DFT results

crystal; space group; system; functional; remark; low-frequency dielectric constant; observed
sodalite-type Ca₄Al₆O₁₂Te; -; -; r²SCAN; -; 8.5; -
IrTe6Br3; R-3c; -; r2SCAN and r2SCAN+rVV10; -; 23.1; -
Ca₁₀V₃O₁₂(PO₄)₃F₂; P6̄; -; r²SCAN; -; 10.2; -
CdZn₃SSe₃; P3m1; -; r²SCAN; -; 9.5; -
Zr₂Se₃S₃; Pm; -; r2SCAN+rVV10; -; 12.3; -
CaZn2TeO6; R3; -; PBEsol; -; 16.5; -
Be₃Zn₃S₂Se₄; Cm; -; PBEsol; -; 8.9; -
Lu2O3; Amm2; -; PBE0; -; 9.3; Lu2O3 (Ia-3): static permittivity = 12.9 (polycrystal, 298 K)
CdAlGaSe₃Te; P1; -; r²SCAN; -; 9.5; -
CdCl2-type NiI₂; -; -; r2SCAN+D4, with HSE06's ε∞; -; 7.0; static permittivity = 6.2 (along c, infrared reflectivity)
Na₄BaP₂; R3̄m; -; r²SCAN; -; 19.3; -
YGa₃Al₂N₆; C222; -; PBEsol; -; 10.8; -
MgCu₂SiTe₄; I4̄2m; -; PBEsol; doubtful; 12.9; -
LaSeF; P6̄m2; -; LDA; doubtful; 16.6; -
half-Heusler HfCoBi; -; -; PBEsol; -; 28.1; -
Zn₃InAlSe₅S; R3; -; r²SCAN; -; 9.5; -
PbCd₃TeSSe₂; Cm; -; r²SCAN; -; 12.3; -
CaCdO₂; Pmma; -; HSE06; -; 10.6; -
In₂CrF₈; C2/m; -; r2SCAN+U and HSE06; -; 6.2; -
Cs2AgAuCl6; I4/mmm; +2.4% uniaxial strain along [001], other dimensions held; PBEsol; doubtful; 13.5; -
Ba₄SrAu₂O₈; I4/mmm; -; PBEsol; doubtful; 24.7; -
LiTaN2; I-42d; -; PBEsol; -; 11.2; -
Ba₂ZnO₂ClBr; I4mm; -; r2SCAN+D3(BJ)-ATM; -; 12.1; -
CuZn2AlTe4; I-42m; -; r²SCAN; -; 10.4; -